Simulation summary

Compound  Space group  Case  Theory  Remark  Result  expt.
Ca2MgS3  Immm  -  r²SCAN  -  conduction-band effective mass 0.45 m_e  -
L12 Pt3In  Pm-3m  Ir substituting for Pt, 1 in 24  HSE06  -  density of electronic states g(E) within roughly 0.4 eV on either side of the Fermi level 0.548 states/eV per atom  -
HfTi2Ni4Sb4  I-42m  -  r²SCAN  -  Ni–Sb nearest-neighbor distance 2.50 Å; Ti–Ni nearest-neighbor distance 2.51 Å; Hf–Ni nearest-neighbor distance 2.55 Å  -
Sn2GeSi5  P3m1  -1.6% biaxial strain in the (0001) plane  r²SCAN  -  lowest ω_opt(Γ) (< 0 if imaginary) 49.01 1/cm  -
ilmenite-type ZnSnO3  R-3  (0001) slab, top layer Zn, then 3 O  r²SCAN  -  computed Eg(surface) 2.20 eV  -
Al5As2Sb3  I-4m2  on the lattice of Ga5As2Sb3  r2SCAN-L  -  computed E_gap 1.32 eV  -
YMn2GeSi  -  thin (100)-oriented layer, about 8 Å thick, with Cr for the outermost Mn  HSE06  doubtful  work function φ 4.15 eV  -
Na2NiCoF8  Cmmm  -  r2SCAN+U  -  computed E_gap 1.77 eV  -
R3m Sb2TeSe2(0001) on Fm-3m HfO2(111)  -  -  r2SCAN+rVV10  -  work of interfacial separation 0.309 J/m²; smallest cross-interface atomic separation 3.20 Å  -
MgTa2O6  Pbcn  interstitial O, in the growth that favours it most  r2SCAN with HSE06 band edges  -  formation energy (charge +4, Fermi level at VBM) 0.44 eV; formation energy (charge +3, Fermi level at VBM) -0.10 eV; formation energy (charge +1, Fermi level at VBM) 1.36 eV; formation energy (charge 0, Fermi level at VBM) 2.91 eV; formation energy (charge -1, Fermi level at VBM) 6.79 eV; formation energy (charge -2, Fermi level at VBM) 8.98 eV  -
Lu2Ag2Sn  P4/mbm  (211) slab  r²SCAN  -  surface energy 1.09 J/m²  -
Sr5As3H  P63/mcm  -  r2SCAN+rVV10 and r2SCAN  -  Frohlich constant for electrons 2.14; stabilisation energy of the electron polaron 51 meV; polaronic electron mass 1.5 m_e; Frohlich coupling strength for holes 1.16; hole polaron binding energy 27 meV; polaron-renormalised hole mass 0.32 m_e  -
MnTi2S6  P-3m1  -  r2SCAN+U  the magnetic order is undecided  maximum local magnetic moment 3.40 μ_B; μ_0M_s 0.19 T; energy change from FM to the most stable non-FM ordering 0.0 meV per magnetic atom  -
Sc2YAlN4  Cm  -  PBEsol  doubtful: the gap is so narrow that the bands may be inverted  conduction-band effective mass 0.25 m_e  -
C8H12BClN4Se2Zn  P-1  -  r2SCAN + spin-orbit coupling  -  hole-band spin splitting 0.00 meV; spin-splitting parameter α of the valence band 0.00 eV Å; conduction band spin-splitting energy 0.00 meV; spin-splitting coefficient αCB 0.00 eV Å  -
Mn2Rh3In  Cmmm  -  r²SCAN  -  plasma frequency 3.75 eV; rms band velocity at the Fermi level 4.37 ×10⁵ m/s; ρ0λ product 16.4 ×10⁻¹⁶ Ω m²; minimum plasma frequency 2.06 eV; max. plasma freq. 4.66 eV; ρ × λ (best axis) 10.3 ×10⁻¹⁶ Ω m²  -
LaBiO4  I41/a  -  r²SCAN  -  conduction-band effective mass 0.52 m_e  -
Y15Si9C  P63mc  -  r²SCAN  -  bulk elastic modulus 74 GPa  -
Sn2Ge4SiC  Fmm2  +0.8% uniaxial strain along [001]  AM05  -  volume 22.1 A^3/atom  -
Y2S3  Pnma  -  r²SCAN  -  r2SCAN band gap without spin-orbit coupling 0.99 eV  Y2S3 (monoclinic, P21/m): band gap 2.58 eV
Rb3NaFe2Cl8  C2/m  -  r2SCAN+U+rVV10  -  b-axis hole effective mass 10 m_e  -
SnGe5  P63mc  arsenic incorporated on the germanium sublattice (As_Ge) (site 4 of 5), 1 in 40  r2SCAN+rVV10  -  computed occupied-unoccupied gap 0.000 eV  -
Sr0.257Ba0.743O2  I4/mmm  random solid solution  r²SCAN  -  volume 16.1 A^3/atom  -
InGaAl5P7  R3m  -1% biaxial strain in the (0001) plane  r2SCAN+rVV10  -  mh* (harmonic average over directions) 0.400 m_e  -
La3Pt4Al2  C2/m  -  r²SCAN  -  interband part of Im ε(ω) at a photon energy of 3 eV 10; interband part of Im ε(ω) at a photon energy of 5 eV 8.0  -
Zr3Ir2PdZnGa2  Amm2  -  r²SCAN  -  Vzz(Pd) 6.72 ×10²¹ V/m²; EFG asymmetry (Pd) 0.17; modulus of the palladium nuclear quadrupole coupling e²Qq/h 107 MHz; Pd NQR frequency ν_NQR (highest line) 32.0 MHz; Vzz(Zn) 2.84 ×10²¹ V/m²; EFG asymmetry (Zn) 0.58  -
schafarzikite-type MgSb2O4  -  tin incorporated on the antimony sublattice (Sn_Sb)  the study of a defect (r2SCAN, against HSE06's band edges, with one trapped carrier's self-interaction removed)  -  E_f(defect) at EF = (EV + EC)/2 for the most favorable chemical potentials 1.28 eV; acceptor-related emission peak energy 1.15 eV  -
Pm-3m Ni3Si(111) on P4/nmm AgLaOS(102)  -  -  r2SCAN+rVV10  this method failed a lab check: work of separation  work of interfacial separation 1.53 J/m²  -
Ba3SrNb2O9  P63/m  (10-13) surface  r²SCAN  may be polar  surface energy 0.97 J/m²  -
Ta2Ru5GaB2  P4/mbm  -  r²SCAN  -  (ρλ)_max (worst transport axis) 49.6 ×10⁻¹⁶ Ω m²  -
HfZrTiPd4As4  Pm  -  r²SCAN  -  mean on-site interatomic force constant (IFC) for Hf 137 N/m; mean on-site interatomic force constant (IFC) for Zr 157 N/m; mean on-site interatomic force constant (IFC) for Ti 126 N/m; mean on-site interatomic force constant (IFC) for Pd 119 N/m; mean on-site interatomic force constant (IFC) for As 161 N/m  -
K2CdTe2  Ibam  -  r²SCAN  -  density ρ 3.841 g/cm^3; average nearest-neighbor distance 3.136 Å; cell parameter a 7.493 Å; b lattice parameter 14.29 Å; c 7.202 Å; ⟨dNN⟩ (K site, 8-fold coordination) 3.677 Å  -